Task: estimate the r²SCAN+rVV10 with HSE06 band edges result for rhombohedral RbYS2 (0001)/trigonal HfS2 (0001).
Answer: valence offset (film less substrate) 1.23 eV and conduction offset (film less substrate) 2.61 eV

Task: estimate the r²SCAN+rVV10 with HSE06 band edges result for P21/c XeF4(10-2) on F-43m GaN(110).
Answer: valence offset (film less substrate) -1.11 eV and conduction offset (film less substrate) 0.536 eV

Task: estimate the r²SCAN+rVV10 with HSE06 band edges result for rock-salt MgO (100)/antiperovskite Na3OCl (100).
Answer: valence offset (film less substrate) -0.426 eV and conduction offset (film less substrate) 2.61 eV

Task: estimate the r²SCAN+rVV10 with dielectric-dependent hybrid r²SCAN band edges result for Fd-3m Ge(100) on Fd-3m Si(100), fit 2.
Answer: valence offset (film less substrate) 0.74 eV
When the interface of Si with Ge is measured, the valence band offset is 0.81 eV (Ge's edge is the higher, strained Ge on (001) Si).

Task: estimate the r²SCAN+rVV10 with HSE06 band edges result for trigonal GeO2 (10-11)/trigonal BaMg2Sb2 (0001), coincidence cell 2.
Answer: valence offset (film less substrate) -4.01 eV and conduction offset (film less substrate) 0.259 eV

Task: estimate the r²SCAN+rVV10 with HSE06 band edges result for cubic CaO (100)/rhombohedral RbLuO2 (10-11), coincidence cell 2.
Answer: valence offset (film less substrate) 1.17 eV and conduction offset (film less substrate) 1.31 eV

Task: estimate the r²SCAN+rVV10 with HSE06 band edges result for tetragonal CdSiAs2 (110)/tetragonal AgGaSe2 (110), coincidence cell 3 (remark: this method missed its lab check).
Answer: valence offset (film less substrate) 0.47 eV and conduction offset (film less substrate) 0.53 eV

Task: estimate the r²SCAN+rVV10 with HSE06 band edges result for Fm-3m KCl(110) on P21/c Ca3WO6(010).
Answer: valence offset (film less substrate) -1.75 eV and conduction offset (film less substrate) 0.220 eV

Q: What does r²SCAN+rVV10 with HSE06 band edges give for cubic La2Hf2O7 (110)/monoclinic Zn2V2O7 (021)?
A: The valence offset (film less substrate) is 1.12 eV and the conduction offset (film less substrate) is 3.57 eV.

Task: estimate the r²SCAN+rVV10 with HSE06 band edges result for tetragonal CuGaSe2 (110)/tetragonal AlGaAs2 (100) [zincblende (110)] (remark: not checked against measurements).
Answer: valence offset (film less substrate) -0.14 eV and conduction offset (film less substrate) -0.53 eV

Task: estimate the r²SCAN+rVV10 with HSE06 band edges result for orthorhombic AlGaN2 (010) [wurtzite (10-10)]/rhombohedral GaF3 (01-12).
Answer: valence offset (film less substrate) 3.73 eV and conduction offset (film less substrate) 0.36 eV

Task: estimate the r²SCAN+rVV10 with HSE06 band edges result for orthorhombic TlF (100)/TiSi2-type RuAl2 (101).
Answer: valence offset (film less substrate) -2.78 eV and conduction offset (film less substrate) 0.12 eV

Task: estimate the DFT-HSE06 result for zinc-blende AlSb (100)/tetragonal CdZnTe2 (001) [zincblende (100)], coincidence cell 4 (remark: not checked against measurements).
Answer: valence offset (film less substrate) 0.07 eV and conduction offset (film less substrate) 0.09 eV

Q: What does r²SCAN+rVV10 with HSE06 band edges give for cubic KZnF3 (110)/rhombohedral RbTmS2 (10-14) (remark: 4f levels left out)?
A: The valence offset (film less substrate) is -4.12 eV and the conduction offset (film less substrate) is -0.923 eV.

Q: What does r²SCAN+rVV10 with HSE06 band edges give for cubic AlAs (110)/cubic Ge (110), coincidence cell 2 (remark: this method missed its lab check)?
A: The valence offset (film less substrate) is -1.23 eV and the conduction offset (film less substrate) is 0.08 eV.
When the interface of Ge with AlAs is measured, the valence band offset is 0.95 eV (in size, photoemission) and the conduction band offset is 0.55 eV (AlAs's edge is the higher, 300 K).

Task: estimate the r²SCAN+rVV10 with HSE06 band edges result for HfO2 (001) [Pbca]/tetragonal HgI2 (001).
Answer: valence offset (film less substrate) -2.00 eV and conduction offset (film less substrate) 2.25 eV

Q: What does r²SCAN+rVV10 with HSE06 band edges give for cubic Si (110)/cubic GaP (110)?
A: The valence offset (film less substrate) is 0.352 eV and the conduction offset (film less substrate) is -0.744 eV.
Experimentally, the interface of Si with GaP has a valence band offset of 0.8 eV (Si's edge is the higher, photoemission) and a conduction band offset of 0.33 eV (in size, (110) face, amorphous or crystalline Si on GaP(110), photoemission).

Task: estimate the r²SCAN+rVV10 with HSE06 band edges result for cubic LaN (100)/tetragonal CdZnTe2 (100) [zincblende (110)].
Answer: valence offset (film less substrate) 0.101 eV and conduction offset (film less substrate) -0.787 eV

Task: estimate the r²SCAN+rVV10 with HSE06 band edges result for orthorhombic ZnSiN2 (010)/orthorhombic Y3TaO7 (010).
Answer: valence offset (film less substrate) 0.28 eV and conduction offset (film less substrate) 0.10 eV

Task: estimate the r²SCAN+rVV10 with HSE06 band edges result for antiperovskite Na3OCl (110)/trigonal TiS2 (0001).
Answer: valence offset (film less substrate) -0.422 eV and conduction offset (film less substrate) 2.62 eV

Q: What does r²SCAN+rVV10 with HSE06 band edges give for tetragonal InGaAs2 (100) [zincblende (110)]/cubic MgRh2O4 (110)?
A: The valence offset (film less substrate) is 1.36 eV and the conduction offset (film less substrate) is -1.20 eV.

Q: What does r²SCAN+rVV10 with HSE06 band edges give for TiO2 (101) [I41/amd]/cubic GeTe (110)?
A: The valence offset (film less substrate) is -3.53 eV and the conduction offset (film less substrate) is -0.22 eV.

Q: What does r²SCAN+rVV10 with HSE06 band edges give for rhombohedral NaLuS2 (10-14)/cubic ZrOS (110)?
A: The valence offset (film less substrate) is 0.58 eV and the conduction offset (film less substrate) is 0.34 eV.

Q: What does r²SCAN+rVV10 with HSE06 band edges give for rhombohedral AgScO2 (0001)/rhombohedral NaErS2 (10-14) (remark: 4f levels left out)?
A: The valence offset (film less substrate) is 0.79 eV and the conduction offset (film less substrate) is 1.18 eV.